First-principles data

Compound	Space group	Case	Functional	Remark	Result	experiment
FeRuTe4	P2/m	-	r2SCAN+SOC	The undoped crystal's own electrons and holes change the coefficient by 10 μV/K or more up to 10¹⁹ per cm³ at 600 K and up to 10²⁰ at 900 K, and the second set's often at heavier doping and lower temperature too. Those values hang on the gap, and on giving electrons and holes the same relaxation time. r2SCAN usually makes a gap too narrow	undoped Seebeck coefficient along the third-best conducting direction at room temperature 321 μV K⁻¹; undoped Seebeck coefficient along the third-best conducting direction at 600 K 120 μV K⁻¹; undoped Seebeck coefficient along the third-best conducting direction at 900 K 44 μV K⁻¹	-
ordered Ba$_{0.25}$Sr$_{0.75}$S	#123	-	r2SCAN+rVV10	-	root mean square atomic displacement (Ba, ∥ c, 298 K) 0.096 Å; square root of the mean-square displacement (MSD) of Ba along an axis normal to c at 298 K 0.088 Å; root mean square atomic displacement (Sr, ∥ c, 298 K) 0.093 Å; square root of the mean-square displacement (MSD) of Sr along an axis normal to c at 298 K 0.097 Å; root mean square atomic displacement (S, ∥ c, 298 K) 0.098 Å; square root of the mean-square displacement (MSD) of S along an axis normal to c at 298 K 0.098 Å	-
Sc$_2$PtAu	#26	-	DFT (r2SCAN)	-	number of electrons in occupied 3d states per Sc atom 1.8; mean energy of the filled scandium 3d states measured from the Fermi level -2.42 eV; number of electrons in occupied 5d states per Pt atom 9.0; mean energy of the filled platinum 5d states measured from the Fermi level -3.58 eV; number of electrons in occupied 5d states per Au atom 9.6; mean energy of the filled gold 5d states measured from the Fermi level -5.51 eV	-
NaBiTeS	R3m	-	r2SCAN shifted to the HSE06 gap+SOC	-	computed excess of the optical onset over the energy gap 0.02 eV; absorption threshold for vertical transitions at α = 10 μm⁻¹ 1.55 eV; direct absorption coefficient at 589 nm 25 per μm; ideal solar cell efficiency for a 0.5 μm thick absorber with direct absorption only 32.4 %	-
TlAmBr$_3$	#63	-	r2SCAN+rVV10	-	saturation magnetic polarisation J$_s$ 0.48 T	-
Zr$_2$WO$_4$(PO$_4$)$_2$ (ZWP)	#60	substitutional Al on the Zr site	r2SCAN with HSE06 band edges	further charges may be stable	photoluminescence linewidth at room temperature for recombination of a conduction-band electron with the defect in charge state 0 0.87 eV	-
SrFe$_4$Si$_2$P$_2$	#139	-	DFT (r2SCAN)	-	mass density 5.64 g/cm^3; energy relative to the most stable decomposition products 47 meV atom⁻¹; cohesion energy 4.58 eV per atom; D(E$_F$) 0.28 per eV per atom	-
ScVO4	Cmcm	-	PBEsol+DMFT	-	maximum long-time d-shell magnetic moment in the paramagnetic phase 0.017 μB; instantaneous d-shell moment (maximum over sites) 1.472 μB	-
antiperovskite Er$_3$AlC	-	-	hybrid DFT (HSE06)	-	undoped electrical conductivity over relaxation time at room temperature 22 ×10¹⁸ per Ω m s; undoped electrical conductivity over relaxation time at 600 K 24 ×10¹⁸ per Ω m s; undoped electrical conductivity over relaxation time at 900 K 28 ×10¹⁸ per Ω m s	-
ZrV2Se4	Cm	at 600 K	DFT (r2SCAN)	-	lattice contribution to the thermal conductivity along a within one grain of size 100 nm 1.8 W/(m·K); b-axis lattice thermal conductivity of a single 100 nm grain 2.6 W/(m·K); c-axis lattice thermal conductivity of a single 100 nm grain 1.6 W/(m·K)	-
La$_2$Pt$_4$Ga$_3$As	#115	-	DFT (r2SCAN)	-	L* (CIELAB colour) 77; CIELAB a* -4; CIELAB yellow-blue coordinate b* 9; C*$_{ab}$ 9	-
LuBr$_2$Cl	#5	-	r2SCAN+rVV10	-	formation energy -2.25 eV per atom	-
Ba$_2$Cu$_3$O$_4$I$_2$	#139	-	hybrid DFT (HSE06)	-	highest Cu on-site moment magnitude within atom-centered spheres 0.72 μB	-
MgFe(CO$_3$)$_2$	#2	-	r2SCAN+U	-	energy above the convex hull 0.0 meV atom⁻¹; mass density 3.49 g/cm^3	MgFe(CO3)2 (pistomesite, R-3c): density 3.42 g/cm³ (single crystal)
Na2GaBSe4	I-4	-	DFT (r2SCAN)	-	shortest B–Se bond length 2.08 Å; shortest Ga–Se bond length 2.42 Å; shortest Na–Se bond length 2.81 Å	-
TiAg	Pmma	+2.4% biaxial strain in the (010) plane, other dimensions held	hybrid DFT (HSE06)	-	total magnetic moment per atom 0.78 Bohr magnetons per atom	-